First-principles data

| formula | space group | method | result |
|---|---|---|---|
| Mg15BeSnSi15As32 | P1, triclinic | r²SCANh | unit cell volume (64 atoms) 1485 Å³ |
| Mn2CoFe | P4/mmm, tetragonal | MEAM (force field) | volume of the conventional unit cell (Z = 1) 46.68 Å³ |